ScZrRuPt (space group F-43m) was studied in BLYP, where its unit-cell volume equals 296.1 Å³, its number of formula units Z equals 4 and its volume per atom equals 18.51 Å³.
Within MACE-MPA-0 (machine-learned potential), BaRh (space group P63/mmc) is found to have a unit-cell volume of 125.9 Å³ and a number of formula units Z of 2.
Rb2MnTe2 (space group Ibam) was studied in PBE, where its unit-cell volume (20 atoms) equals 814.5 Å³.
ZrSi4CGe4 (space group R3m) was studied in PBEsol, where its unit-cell volume (hexagonal axes, 30 atoms) equals 593.6 Å³ and its volume per atom equals 19.79 Å³.
Within MACE-MPA-0 (machine-learned potential), LaTiTaO6 (space group P312) is found to have a unit-cell volume (Z = 1) of 124.2 Å³ and a volume per atom of 13.80 Å³.
K2PdH6 (space group Fm-3m) was studied in PBEsol, where its unit-cell volume equals 526.1 Å³, its number of atoms in the cell equals 36 and its volume per atom equals 14.61 Å³.
Within r2SCAN, FeTiF6 (space group R-3) is found to have a unit-cell volume (hexagonal axes) of 327.6 Å³ and a number of atoms in the cell of 24.
Within B1WC, Mg2PbZnSe4 (space group I-42m) is found to have a unit-cell volume of 439.8 Å³ and a number of atoms in the cell of 16.
Sr2MgP2 (space group Pnma) was studied in r²SCAN+rVV10, where its unit-cell volume equals 537.8 Å³ and its number of atoms in the cell equals 20.
Within SevenNet-l3i5 (machine-learned potential), Ba7Bi3N2 (space group I4/mmm) is found to have a unit-cell volume (Z = 2) of 921.8 Å³ and a volume per atom of 38.41 Å³.
Within r2SCAN, PbZr2O2 (space group I4/mmm) is found to have a unit-cell volume (10 atoms) of 163.0 Å³.
Pb2CPNIBr (space group Pm) was studied in r2SCAN, where its unit-cell volume equals 412.0 Å³ and its number of formula units Z equals 2.
Within r²SCAN+rVV10, MgTi2SnO6 (space group P-3) is found to have a unit-cell volume of 253.6 Å³ and a number of formula units Z of 2.
Within LDA, AgMg3Zn2 (space group Amm2) is found to have a unit-cell volume (12 atoms) of 205.3 Å³.
Within SevenNet-0 (machine-learned potential), GaPNSb (space group P3m1) (remark: doubtful: it relaxed to a cell whose proportions differ from the given one's by over 8%) is found to have a unit-cell volume of 79.08 Å³ and a number of atoms in the cell of 4.
pyrite-type ruthenium ditelluride was studied in r²SCAN+rVV10, where its unit-cell volume equals 264.2 Å³, its number of atoms in the cell equals 12 and its volume per atom equals 22.02 Å³.
Within rVV10, Ag2Ga2S3Se (space group R3m) is found to have a unit-cell volume (hexagonal axes) of 590.2 Å³ and a number of formula units Z of 3.
Within PBEsol+D3(BJ), SrGaPO (space group P3m1) is found to have a unit-cell volume (Z = 1) of 76.16 Å³ and a volume per atom of 19.04 Å³.
Within r2SCAN, ErZnAsO (space group P4/nmm) is found to have a unit-cell volume (Z = 2) of 134.5 Å³.
SrAuH3 (space group R3m) was studied in SG4, where its unit-cell volume (hexagonal axes) equals 201.9 Å³ and its number of atoms in the cell equals 15.
Within MACE-MPA-0 (machine-learned potential), KRhTe2 (space group P-3m1) is found to have a unit-cell volume of 117.3 Å³ and a number of formula units Z of 1.
In4GaAlAs6 (space group Cm) was studied in PBEsol, where its unit-cell volume equals 632.0 Å³, its number of atoms in the cell equals 24 and its volume per atom equals 26.33 Å³.
Within PBEsol, B7N3Sb2As2 (space group P1) is found to have a unit-cell volume (14 atoms) of 152.6 Å³ and a volume per atom of 10.90 Å³.
Rb3Ag2AuCl6 (space group C2/m) was studied in rev-vdW-DF2, where its unit-cell volume equals 1015 Å³ and its number of formula units Z equals 2.
BaMgPdAu (space group R3m) was studied in r2SCAN, where its unit-cell volume (hexagonal axes, Z = 3) equals 312.6 Å³.
SrLu2S4 (space group Pnma) was studied in r2SCAN, where its unit-cell volume (Z = 4) equals 656.6 Å³.
Within MACE-MPA-0 (machine-learned potential), epsilon-trinickel nitride is found to have a unit-cell volume of 76.69 Å³, a number of formula units Z of 2 and a volume per atom of 9.586 Å³.
CsRbLi2Hg2Te4 (space group Cmm2) was studied in rev-vdW-DF2, where its unit-cell volume (20 atoms) equals 710.4 Å³.
Within r2SCAN, GdOs3B (space group P63/mmc) is found to have a unit-cell volume of 153.9 Å³, a number of formula units Z of 2 and a volume per atom of 15.39 Å³.
Within optPBE-vdW, Mo2WAl (space group P4/mmm) is found to have a unit-cell volume of 63.11 Å³ and a number of atoms in the cell of 4.
Cs2Y7CBr18 (space group R-3) was studied in r²SCAN+rVV10, where its unit-cell volume (hexagonal axes, 84 atoms) equals 2636 Å³.
Within r²SCAN+U+rVV10, CsFeO2 (space group Pna21) is found to have a unit-cell volume of 296.5 Å³ and a number of atoms in the cell of 16.